r²SCAN with HSE06 band edges gives Sr on K's site in scheelite-type KTcO4 in I41/a (in the growth that favours it most) (remark: further charges may be stable; Its formation energy is below zero at every Fermi level, so either the crystal takes up this defect in bulk, or a competing phase that would limit it isn't listed) a formation energy with the Fermi level at midgap of -1.37 eV.